{"compound": "Zn2GeS4", "space_group": "I-42m, no. 121", "method": "G0W0 from r2SCAN", "calculated Eg,dir − Eg (G0W0, no excitonic effects) [eV]": 0.00}